r2SCAN+U predicts that V3CrZn4Mg24O32 [P4/mmm] has a conventional cell volume of 608.0 Å³ and a number of formula units Z of 1.
r2SCAN+rVV10 gives Hg4SiO4 [Cc] a conventional cell volume (72 atoms) of 1249 Å³.
r²SCAN predicts that RbAsN2 [Cmce] has a conventional cell volume of 558.7 Å³ and a number of formula units Z of 8.
PET-OMat-S (machine-learned potential) gives VSc2 [P-6m2] a conventional cell volume of 59.44 Å³, a number of formula units Z of 1 and a volume per atom of 19.81 Å³.
PBEsol gives AlZn3Mg2 [R-3m] a conventional cell volume (hexagonal axes, Z = 3) of 298.9 Å³.
r²SCAN predicts that Ni3Co3WTa [Amm2] has a conventional cell volume (Z = 2) of 185.0 Å³.
PBE+D3(BJ) predicts that Ga4Se3S [P3m1] has a conventional cell volume of 190.8 Å³ and a number of formula units Z of 1.
AM05 predicts that Pb2NbSnO6 [P4/mmm] has a conventional cell volume (Z = 1) of 136.6 Å³ and a volume per atom of 13.66 Å³.